EAM (force field) run on Fe-Co-Al compound Fe₇Co₂Al₃ (#12) finished: cell volume = 297.2 Å³, number of formula units Z = 2
PET-OMAD-S (machine-learned potential) run on zirconium titanium carbide (ZrTiC₂) (#123) finished: cell volume = 45.65 Å³, number of formula units Z = 1, volume per atom = 11.41 Å³
r2SCAN+rVV10 run on lithium manganese chloride (LiMnCl₆) (#12) finished: cell volume = 353.9 Å³, number of atoms in the cell = 16
optPBE-vdW run on cubic Laves phase Ir₂U (remark: doubtful) finished: cell volume = 432.8 Å³, number of formula units Z = 8
PBEsol run on Ti-Co-Al compound Ti₂CoAl₃ (#123) finished: cell volume = 85.50 Å³, number of atoms in the cell = 6, volume per atom = 14.25 Å³
BEEF-vdW run on potassium aluminum thallium telluride (K₂AlTlTe₄) (#121) finished: cell volume = 578.4 Å³, number of atoms in the cell = 16
LDA run on hafnium tantalum aluminum carbide (Hf₃TaAl₂C₂) (#156) finished: cell volume (Z = 1) = 122.2 Å³, volume per atom = 15.28 Å³
r2SCAN run on Ca₃B₃H₁₂As (#215) finished: cell volume = 208.0 Å³, number of atoms in the cell = 19
r2SCAN+D3(BJ) run on Zr2SnPtS8 (C2/m) finished: cell volume (24 atoms) = 524.9 Å³
PBE run on CeRu3B2 (P6/mmm) finished: cell volume = 79.86 Å³, number of formula units Z = 1
r2SCAN+rVV10 run on TiTa₂CN₂ (#40) finished: cell volume (Z = 4) = 269.4 Å³, volume per atom = 11.22 Å³
r2SCAN run on Bi3Mg2Ta3O14 (P1) finished: cell volume = 293.9 Å³, number of formula units Z = 1, volume per atom = 13.36 Å³
r2SCAN+rVV10 run on VNICl₃ (#2) finished: cell volume (12 atoms) = 308.5 Å³
PET-MAD-S 1.6 (machine-learned potential) run on Ta-Ga compound Ta₅Ga₃ (#140) finished: cell volume (32 atoms) = 531.2 Å³
PBEsol run on NbNi2Si2 (P4/mbm) finished: cell volume (10 atoms) = 122.5 Å³, volume per atom = 12.25 Å³
r2SCAN run on zinc indium niobium nitride (Zn₂In₂NbN₅) (#1) finished: cell volume = 549.2 Å³, number of formula units Z = 4, volume per atom = 13.73 Å³
PBEsol run on zirconium cobalt boride (Zr₂Co₆B) (#225) finished: cell volume (Z = 4) = 416.3 Å³
r2SCAN run on AgBiO₃ (silver bismuthate) (#167) finished: cell volume (hexagonal axes, 30 atoms) = 408.6 Å³
r2SCAN run on pyrochlore indium germanate finished: cell volume (Z = 8) = 923.5 Å³, volume per atom = 10.49 Å³
MACE-MPA-0 (machine-learned potential) run on Y-Fe-Ni compound Y₂Fe₅Ni₅ (#38) finished: cell volume (24 atoms) = 344.3 Å³
PBEsol run on lead fluoride (PbF₃) (#225) finished: cell volume (32 atoms) = 723.3 Å³
r2SCANh run on CdSiP₂ (cadmium silicon phosphide) (#122) finished: cell volume (Z = 4) = 338.4 Å³
WC run on Mg-Rh-Ag compound Mg₄RhAg (#123) finished: cell volume (Z = 1) = 107.5 Å³
MACE-MPA-0 (machine-learned potential) run on Hg2ZnS2Se (P3m1) finished: cell volume = 155.8 Å³, number of formula units Z = 1